{"compound": "AlO(OH)", "space_group": "Cmc21", "method": "r²SCAN+rVV10", "electron band mass [m_0]": 0.46}
{"compound": "RbZn(HSeO3)2Cl", "space_group": "P2/c", "system": "interstitial Cl, in the growth that favours it most", "method": "r²SCAN with HSE06 band edges", "remark": "further charges may be stable", "formation energy ΔEf with the Fermi level at the center of the bandgap [eV]": 1.44}
{"compound": "La3Rh4In2", "space_group": "C2/m", "method": "r2SCAN", "ΔHf [eV atom⁻¹]": -0.73}
{"compound": "sodium astatide", "space_group": "Fm-3m, no. 225", "method": "r²SCAN+rVV10", "At 6p electron count per atom (filled states)": 5.7, "band center ε_6p − E_VBM of occupied At states [eV]": -1.03}
{"compound": "CuRuSc2", "space_group": "P4/mmm, no. 123", "method": "r2SCAN", "volume [Å³/atom]": 16.7}
{"compound": "Sr2CaNAs", "space_group": "P4/mmm", "method": "PET-OMat-S (machine-learned potential)", "Hill-averaged shear modulus GH [GPa]": 41.04, "E_Hill [GPa]": 97.51, "single-crystal elastic constant C11 [GPa]": 113.3, "single-crystal elastic constant C12 [GPa]": 12.73, "single-crystal elastic constant C13 [GPa]": 25.32, "single-crystal elastic constant C33 [GPa]": 116.3}
{"compound": "6H-cadmium(II) iodide", "space_group": "P3m1, no. 156", "method": "r2SCAN", "refractive index for light polarized perpendicular to the c axis": 2.257, "n (E ∥ c)": 2.078, "experiment": "CdI2 (phase not stated): refractive index = 2.7 (at 600 nm)"}
{"compound": "Y4Te3Se4", "space_group": "C2/m, no. 12", "method": "r²SCAN+rVV10", "shear modulus μ [GPa]": 25.8, "Young's modulus E [GPa]": 66.3, "transverse contraction ratio": 0.28, "density [g/cm3]": 5.38, "B [GPa]": 50.7, "universal anisotropy index (5G_V/GR + KV/KR − 6)": 0.47}
{"compound": "CdLiPO4", "space_group": "Pnma, no. 62", "method": "r²SCAN shifted to the HSE06 gap", "refractive index na at 589 nm": 1.70, "refractive index at 589 nm for light polarized along b": 1.69, "refractive index for 589 nm light polarised parallel to the c-axis": 1.69}
{"compound": "La4YMg", "space_group": "P4/mmm", "method": "r2SCAN", "magnetization M [Bohr magnetons per atom]": 0.04}
{"compound": "Ru2LaCaSi4", "space_group": "Pm, no. 6", "method": "r2SCAN", "reflectivity at 450 nm [%]": 42, "reflectivity at 550 nm [%]": 42, "reflectivity at 633 nm [%]": 43, "reflectivity at 650 nm [%]": 43}
{"compound": "Hf7ZrO16", "space_group": "I-4m2", "method": "HSE06", "calculated band gap in the presence of spin-orbit coupling [eV]": 6.23}
{"compound": "InAu3Pd3", "space_group": "R-3m, no. 166", "method": "r2SCAN", "ΔHf [eV atom⁻¹]": -0.23}
{"compound": "CuLa2Sb4", "space_group": "P-4m2, no. 115", "method": "r²SCAN+rVV10", "magnitude of CQ(Cu) [MHz]": 4.20, "highest Cu NQR frequency [MHz]": 2.10}
{"compound": "Ta2NbMo5", "space_group": "I4/mmm", "system": "(100) surface, 11.2 Å film", "method": "PBEsol", "surface energy σ [J/m2]": 3.03}
{"compound": "TiPtTe4", "space_group": "P2/m", "method": "r²SCAN+D3(BJ)", "average nearest-neighbor distance at the 3-coordinate Te site [Å]": 2.740}
{"compound": "CoRhIrV", "space_group": "Pmmm, no. 47", "system": "P = 8 GPa", "method": "r2SCAN", "volume [Å³/atom]": 12.3}
{"compound": "amorphous SrTiO3", "system": "Ge on Ti's site", "method": "HSE06", "remark": "this method missed its lab check; a learned potential made the glass; only 2 of 6 sites gave a value", "σ of the vertical level E − EV over sites, q = -1 → 0 [eV]": 0.06}
{"compound": "Y11Lu5O24", "space_group": "P1, no. 1", "method": "r2SCAN", "calculated minimum direct band gap [eV]": 4.46}
{"compound": "ZnNbTa2", "space_group": "P4/mmm, no. 123", "method": "r2SCAN", "⟨q_Bader⟩(Ta) [e]": 0.29, "⟨q_Bader⟩(Nb) [e]": 0.10, "⟨q_Bader⟩(Zn) [e]": -0.68}
{"compound": "Y2FeC2", "space_group": "C2/m", "system": "-1.5% biaxial strain in the (001) plane", "method": "r2SCAN", "magnetization M [Bohr magnetons per atom]": 0.23}
{"compound": "C14H12O8SZn", "space_group": "P2/c", "method": "r²SCAN+rVV10 shifted to the HSE06 gap", "refractive index at 589 nm for light polarized along b": 1.75, "n (λ = 589 nm, E at 45° to c)": 1.84, "refractive index at 589 nm in a direction 19° from the a axis": 1.92}
{"compound": "Ca3Ba3As4P2", "space_group": "P-62m, no. 189", "method": "r²SCAN+rVV10", "volume [Å³/atom]": 30.3}
{"compound": "Ba2V1.5As0.5O7", "space_group": "P-1, no. 2", "system": "randomly substituted solid solution", "method": "HSE06", "calculated band gap in the presence of spin-orbit coupling [eV]": 5.18}
{"compound": "Cd3BeO4", "space_group": "Pmn21", "method": "r²SCAN shifted to the HSE06 gap", "calculated absorption threshold measured from the band-gap energy [eV]": 0.04, "direct absorption onset at α = 10 μm⁻¹ [eV]": 2.67, "coefficient of direct absorption for 589 nm light [per μm]": 5.1, "η_max of an ideal 0.5 μm thick solar cell (direct transitions only) [%]": 24.6}
{"compound": "TaNpBaO6", "space_group": "P-31c, no. 163", "method": "r2SCAN", "Ta–O nearest-neighbor distance [Å]": 2.00, "Np–O nearest-neighbor distance [Å]": 2.14, "Ba–O nearest-neighbor distance [Å]": 2.73}
{"compound": "In3AsP2", "space_group": "Cc, no. 9", "system": "holes", "method": "HSE06 + spin-orbit coupling", "thermoelectric power at 900 K and a carrier density of 1e+18 cm⁻³ [μV/K]": 650, "thermoelectric power at 900 K and a carrier density of 1e+19 cm⁻³ [μV/K]": 458, "thermoelectric power at 900 K and a carrier density of 1e+20 cm⁻³ [μV/K]": 268, "thermoelectric power at 900 K and a carrier density of 1e+21 cm⁻³ [μV/K]": 110}
{"compound": "KNi3P3O11", "space_group": "P21/c, no. 14", "method": "HSE06", "magnitude of the largest Ni magnetic moment within atomic spheres [μ_B]": 1.76}
{"compound": "cesium aluminum chloride", "space_group": "Pnma, no. 62", "system": "neutral vacant Cl site (site 1 of 3), 24 atoms per supercell", "method": "DD-RSH-CAM", "calculated energy separation between the highest filled and lowest empty states [eV]": 4.552, "net spin magnetic moment per cell [μ_B]": 1, "maximum atom-resolved spin moment [μ_B]": 0.251}
{"compound": "C26H20N2O4S4", "space_group": "P-1", "method": "r²SCAN+rVV10", "effective mass of electrons at an angle of 15° to the crystallographic b axis [m_0]": 1.5, "electron eff. mass (15° off the (100) normal) [m_0]": 7.4}
{"compound": "NaCl-type samarium monosulphide", "system": "4f states included as valence states", "method": "r²SCAN0", "bulk modulus K [GPa]": 53, "experiment": "bulk modulus = 47.5 GPa (black semiconducting, single crystal, 296 K, ultrasonic sound velocities)"}
{"compound": "PdSrGeO5", "space_group": "C2/c, no. 15", "method": "r2SCAN", "electron eff. mass (10° off the (100) normal) [m_0]": 0.61, "conduction-band effective mass along b [m_0]": 0.90, "electron effective mass me* at 10° from c [m_0]": 3.9}